Simulation summary

Q: What does PBEsol give for PtAu (R-3m)?
A: The unit cell volume (hexagonal axes) is 95.65 Å³ and the number of formula units Z is 3.

Task: estimate the PET-MAD-S 1.6+D3(BJ) (machine-learned potential) result for rhombohedral BaZr3O6 (R32).
Answer: volume of the unit cell (hexagonal axes) 407.9 Å³ and number of atoms in the cell 30